Calculated properties

Eu2Co3O8 (C2/m) / r²SCAN+U / formation enthalpy -1.91 eV atom⁻¹
MgAgZn2Se4 (P1) / HSE06 / calculated energy gap 0.00 eV
non-crystalline ZrO2-La2O3-SiO2-TiO2 (molar ratio 41.4:14.9:29.9:13.8) / r²SCAN+rVV10 (remark: a learned potential made the glass) / mass per unit volume 4.81 g/cm3
Ti5Rh3 (Im-3m) / HSE06 / density of electronic states g(E) within roughly 0.2 eV on either side of the Fermi level 0.935 states/eV per atom
Mn2FeF6 (P4_2/mnm) / r²SCAN+U and HSE06 / low-frequency dielectric constant 7.3
KB3S5 (P1), Ga_B center (site 2 of 3), 1 in 12 / r²SCAN / substitution energy -0.08 eV
SrFe4Sb12 (Im-3) / PBEsol+DMFT at 600 K with a fixed double counting / magnetic-ion character at the poorer band edge in DMFT, set to 0 if gapless or if a wide band determines the gap 0.00 %
ThCo (Cmcm) / r²SCAN / ⟨V_Bader⟩(Th) 23.1 Å³ / ⟨V_Bader⟩(Co) 17.7 Å³
Ga8P5As3 (R3m), neutral P vacancy (site 5 of 5), 48-atom cell, from the pure elements / r²SCAN+D4 (remark: doubtful: it includes the strain energy of another functional's geometry) / defect formation energy 3.98 eV
SrCuAu4Zn2 (R-3m) / r²SCAN / ε″ (interband, 3 eV) 5.3 / ε″ (interband, 5 eV) 3.5
T2-MgAl2C2(10-11) slab (P-3m1) / r²SCAN / γ_surf 1.60 J m⁻²
Hf2(CN2)N2 (P-3m1), Cu_i center, in the growth that favours it most / r²SCAN with HSE06 band edges / defect formation energy at the valence band maximum (q = 0) 3.73 eV / defect formation energy at the valence band maximum (q = -1) 5.91 eV